First-principles data

| Formula | Method | Remark | Result |
|---|---|---|---|
| Sn(100) on Ga2O3(01−12) (corundum structure) | r²SCAN+rVV10 | this method failed a lab check: a work of adhesion's change between two substrates | ideal work of separation 0.93 J/m^2; work of adhesion (capped at twice the metal surface energy) 0.93 J/m^2; angle of contact 56 deg |
| PaAs(100) on TiN(100) | r²SCAN+rVV10 | - | ideal work of separation 1.80 J/m^2; shortest interfacial contact distance 2.47 angstrom; contact potential difference V_CPD 0.479 eV |
| WB(001) on WC(10-10) | r²SCAN+rVV10 | - | ideal work of separation 4.90 J/m^2; shortest interfacial contact distance 1.64 angstrom; contact potential difference V_CPD -0.791 eV |
| TiO2(100) (P42/mnm) on SrSi6N8(100) | r²SCAN+rVV10 | - | ideal work of separation 3.30 J/m^2; shortest interfacial contact distance 1.65 angstrom; interfacial dipole shift -0.791 eV |
| P42/mnm MoO2(101) on F-43m HoNiSb(110) | r²SCAN+rVV10 | this method failed a lab check: work of separation | ideal work of separation 1.91 J/m^2 |
| BP(111)B on 4H SiC(0001)A | r²SCAN+rVV10 | - | ideal work of separation 6.33 J/m^2; shortest interfacial contact distance 1.75 angstrom; interfacial dipole shift 1.31 eV |
| Fm-3m BaO(100) on Pnma Sb2S3(100) | r²SCAN+rVV10 | - | ideal work of separation 0.344 J/m^2; shortest interfacial contact distance 3.38 angstrom; interfacial dipole shift -0.963 eV |
| SrS(100) on TaBO4(110) | r²SCAN+rVV10 | - | ideal work of separation 0.43 J/m^2; shortest interfacial contact distance 2.67 angstrom; interfacial dipole shift -0.32 eV |
| Pt(110) on AgCoO2(10-10), coincidence cell 2 | r²SCAN+rVV10 | this method failed a lab check: work of separation | ideal work of separation 1.90 J/m^2 |
| Ag(111) deposited on PtSi(210) | r²SCAN+rVV10 | - | ideal work of separation 2.10 J/m^2; work of adhesion (capped at twice the metal surface energy) 2.10 J/m^2; angle of contact 46 deg; interfacial distance 1.96 angstrom |
| Pmc21 InGaN2(010) [wurtzite (10-10)] on Cmc21 Ge2ON2(110) | r²SCAN+rVV10 | - | ideal work of separation 1.83 J/m^2; shortest interfacial contact distance 1.86 angstrom; interfacial dipole shift -0.670 eV |
| Fd-3m LaRu2(100) on Amm2 BaTiO3(100) | r²SCAN+rVV10 | this method failed a lab check: work of separation | ideal work of separation 2.52 J/m^2 |
| SrF2(111) on CaCrO4(100) | r²SCAN+rVV10 | - | ideal work of separation 0.644 J/m^2; shortest interfacial contact distance 2.23 angstrom; interfacial dipole shift -0.419 eV |
| FeCo(110) on Li2Te(111) | r²SCAN+rVV10 | this method failed a lab check: work of separation | ideal work of separation 0.94 J/m^2 |
| RbBr(100) on Cs2O(0001) | r²SCAN+rVV10 | - | ideal work of separation 0.170 J/m^2; shortest interfacial contact distance 3.92 angstrom; interfacial dipole shift -0.0154 eV |
| YAlO3(100) on Sr3BiN(110) | r²SCAN+rVV10 | - | ideal work of separation 0.942 J/m^2; shortest interfacial contact distance 2.47 angstrom; interfacial dipole shift 0.921 eV |
| TaB2(10-11) on Al(110), coincidence cell 3 | r²SCAN+rVV10 | - | ideal work of separation 2.15 J/m^2; shortest interfacial contact distance 2.14 angstrom; contact potential difference V_CPD 0.248 eV |
| Cr(100) on TaN(10-10) (P-6m2) | r²SCAN+rVV10 | - | ideal work of separation 4.26 J/m^2; shortest interfacial contact distance 1.94 angstrom; contact potential difference V_CPD -1.66 eV |
| Zr5Al3C(10-10) on MoSe2(0001) | r²SCAN+rVV10 | this method failed a lab check: work of separation | ideal work of separation 0.922 J/m^2 |
| F-43m ZnS(110) on R-3m Sr3V2O8(01-12) | r²SCAN+rVV10 | - | ideal work of separation 1.07 J/m^2; shortest interfacial contact distance 2.02 angstrom; interfacial dipole shift 1.90 eV |
| LaCuO3(10-14) on LaRh(010) | r²SCAN+rVV10 | - | ideal work of separation 3.95 J/m^2; shortest interfacial contact distance 2.10 angstrom; contact potential difference V_CPD 3.01 eV |
| Li(110) on VC(001) (rock salt structure) | r²SCAN+rVV10 | - | ideal work of separation 2.16 J/m^2; work of adhesion (capped at twice the metal surface energy) 1.10 J/m^2; angle of contact 0 deg; interfacial distance 2.06 angstrom |
| Sr2Nb2O7(010) on CuInSe2(110) | r²SCAN+rVV10 | - | ideal work of separation 0.702 J/m^2; shortest interfacial contact distance 2.12 angstrom; interfacial dipole shift -1.37 eV |
| rhombohedral BaTiO3(11-20) on tetragonal PbTiO3(100) | r²SCAN+rVV10 | - | ideal work of separation 1.83 J/m^2; shortest interfacial contact distance 1.84 angstrom; interfacial dipole shift 0.03 eV |
| Zn(0001) on Ta-ended Ta2N(0001) (ε-Fe2N structure) | r²SCAN+rVV10 | - | ideal work of separation 3.30 J/m^2; work of adhesion (capped at twice the metal surface energy) 1.15 J/m^2; angle of contact 0 deg; interfacial distance 1.97 angstrom |
| Fm-3m BaO(100) on I4/mcm SrS2(112), fit 4 | r²SCAN+rVV10 | - | ideal work of separation 0.576 J/m^2; shortest interfacial contact distance 2.40 angstrom; interfacial dipole shift -1.41 eV |
| Tl(0001) on ThO2(111) (fluorite structure) | r²SCAN+rVV10 | this method failed a lab check: a work of adhesion's change between two substrates | ideal work of separation 0.50 J/m^2; work of adhesion (capped at twice the metal surface energy) 0.50 J/m^2; angle of contact 87 deg |
| Cu(111) deposited on Ti2N(101) | r²SCAN+rVV10 | - | ideal work of separation 2.84 J/m^2; work of adhesion (capped at twice the metal surface energy) 2.84 J/m^2; angle of contact 57.7 deg; interfacial distance 2.06 angstrom |
| Cu(100) on Ba2HfS4(001) | r²SCAN+rVV10 | this method failed a lab check: work of separation | ideal work of separation 1.09 J/m^2 |
| Na2PtO2(011) on CaSnF6(01-12) | r²SCAN+rVV10 | - | ideal work of separation 0.768 J/m^2; shortest interfacial contact distance 2.10 angstrom; interfacial dipole shift -2.06 eV |
| TiTe2(0001) on KLaS2(0001) | r²SCAN+rVV10 | this method failed a lab check: work of separation | ideal work of separation 0.24 J/m^2 |
| Ge(110) on CuInSe2(110) | r²SCAN+rVV10 | - | ideal work of separation 1.53 J/m^2; shortest interfacial contact distance 2.34 angstrom; interfacial dipole shift 0.0403 eV |